r2SCAN+rVV10 gives CsNdTe₂ (R3̄m, rhombohedral) a r.m.s. amplitude of thermal vibration of Cs along the c-axis at T = 298 K of 0.130 angstrom, an rms displacement of Cs perpendicular to c at 298 K of 0.157 angstrom, a r.m.s. amplitude of thermal vibration of Nd along the c-axis at T = 298 K of 0.118 angstrom, an rms displacement of Nd perpendicular to c at 298 K of 0.106 angstrom, a r.m.s. amplitude of thermal vibration of Te along the c-axis at T = 298 K of 0.111 angstrom and an rms displacement of Te perpendicular to c at 298 K of 0.113 angstrom.
r2SCAN meta-GGA predicts that CsZr₂(AsO₄)₃ (R3̄c, rhombohedral) has a r.m.s. amplitude of thermal vibration of Cs along the c-axis at T = 298 K of 0.090 angstrom, an rms displacement of Cs perpendicular to c at 298 K of 0.207 angstrom, a r.m.s. amplitude of thermal vibration of Zr along the c-axis at T = 298 K of 0.064 angstrom, an rms displacement of Zr perpendicular to c at 298 K of 0.075 angstrom, a r.m.s. amplitude of thermal vibration of As along the c-axis at T = 298 K of 0.072 angstrom and an rms displacement of As perpendicular to c at 298 K of 0.079 angstrom.
r2SCAN+U predicts that Ba₃Fe₂NbO₉ (P3̄m1, trigonal) has a r.m.s. amplitude of thermal vibration of Ba along the c-axis at T = 298 K of 0.070 angstrom, an rms displacement of Ba perpendicular to c at 298 K of 0.070 angstrom, a r.m.s. amplitude of thermal vibration of Fe along the c-axis at T = 298 K of 0.064 angstrom, an rms displacement of Fe perpendicular to c at 298 K of 0.064 angstrom, a r.m.s. amplitude of thermal vibration of Nb along the c-axis at T = 298 K of 0.054 angstrom and an rms displacement of Nb perpendicular to c at 298 K of 0.054 angstrom.
r2SCAN meta-GGA predicts that Nb7Ni6 (R-3m) has a r.m.s. amplitude of thermal vibration of Nb along the c-axis at T = 298 K of 0.065 angstrom, an rms displacement of Nb perpendicular to c at 298 K of 0.067 angstrom, a r.m.s. amplitude of thermal vibration of Ni along the c-axis at T = 298 K of 0.073 angstrom and an rms displacement of Ni perpendicular to c at 298 K of 0.067 angstrom.
r2SCAN meta-GGA gives MnP-type PdGe (Pnma) a u_rms(Pd) along a at 298 K of 0.075 angstrom, a square root of the b-axis mean-square displacement of Pd at 298 K of 0.089 angstrom, a r.m.s. amplitude of thermal vibration of Pd along the c-axis at T = 298 K of 0.076 angstrom, a u_rms(Ge) along a at 298 K of 0.079 angstrom, a square root of the b-axis mean-square displacement of Ge at 298 K of 0.079 angstrom and a r.m.s. amplitude of thermal vibration of Ge along the c-axis at T = 298 K of 0.079 angstrom.
r2SCAN+U gives BiCrTiO6 (P42nm) a r.m.s. amplitude of thermal vibration of O along the c-axis at T = 298 K of 0.066 angstrom and an rms displacement of O perpendicular to c at 298 K of 0.080 angstrom.
r2SCAN+U gives Na₂Ti₃Cl₈ (C2/m, monoclinic) a u_rms(Na) along a at 298 K of 0.166 angstrom, a square root of the b-axis mean-square displacement of Na at 298 K of 0.167 angstrom, a r.m.s. amplitude of thermal vibration of Na along the c-axis at T = 298 K of 0.156 angstrom, a u_rms(Ti) along a at 298 K of 0.122 angstrom, a square root of the b-axis mean-square displacement of Ti at 298 K of 0.123 angstrom and a r.m.s. amplitude of thermal vibration of Ti along the c-axis at T = 298 K of 0.126 angstrom.
r2SCAN meta-GGA gives ZnGaAsS (R3m) a r.m.s. amplitude of thermal vibration of Zn along the c-axis at T = 298 K of 0.098 angstrom, an rms displacement of Zn perpendicular to c at 298 K of 0.109 angstrom, a r.m.s. amplitude of thermal vibration of Ga along the c-axis at T = 298 K of 0.094 angstrom, an rms displacement of Ga perpendicular to c at 298 K of 0.090 angstrom, a r.m.s. amplitude of thermal vibration of As along the c-axis at T = 298 K of 0.086 angstrom and an rms displacement of As perpendicular to c at 298 K of 0.085 angstrom.
r2SCAN meta-GGA predicts that BiPdSbO₆ (P312, trigonal) has a r.m.s. amplitude of thermal vibration of O along the c-axis at T = 298 K of 0.091 angstrom and an rms displacement of O perpendicular to c at 298 K of 0.083 angstrom.
r2SCAN meta-GGA predicts that MgZnO₂ (Pna2₁, orthorhombic) has a u_rms(Mg) along a at 298 K of 0.077 angstrom, a square root of the b-axis mean-square displacement of Mg at 298 K of 0.078 angstrom, a r.m.s. amplitude of thermal vibration of Mg along the c-axis at T = 298 K of 0.085 angstrom, a u_rms(Zn) along a at 298 K of 0.081 angstrom, a square root of the b-axis mean-square displacement of Zn at 298 K of 0.080 angstrom and a r.m.s. amplitude of thermal vibration of Zn along the c-axis at T = 298 K of 0.085 angstrom.
r2SCAN meta-GGA predicts that Zr₃GaO (Cmcm, orthorhombic) has a u_rms(Zr) along a at 298 K of 0.065 angstrom, a square root of the b-axis mean-square displacement of Zr at 298 K of 0.067 angstrom, a r.m.s. amplitude of thermal vibration of Zr along the c-axis at T = 298 K of 0.063 angstrom, a u_rms(Ga) along a at 298 K of 0.076 angstrom, a square root of the b-axis mean-square displacement of Ga at 298 K of 0.075 angstrom and a r.m.s. amplitude of thermal vibration of Ga along the c-axis at T = 298 K of 0.068 angstrom.
r2SCAN meta-GGA predicts that Ba₂PdF₆ (Cmce, orthorhombic) has a u_rms(Ba) along a at 298 K of 0.110 angstrom, a square root of the b-axis mean-square displacement of Ba at 298 K of 0.100 angstrom, a r.m.s. amplitude of thermal vibration of Ba along the c-axis at T = 298 K of 0.100 angstrom, a u_rms(Pd) along a at 298 K of 0.093 angstrom, a square root of the b-axis mean-square displacement of Pd at 298 K of 0.108 angstrom and a r.m.s. amplitude of thermal vibration of Pd along the c-axis at T = 298 K of 0.108 angstrom.